Calculated properties

## YInSe<sub>3</sub> (space group #160)
HSE06 results
calculated least direct gap: 1.52 eV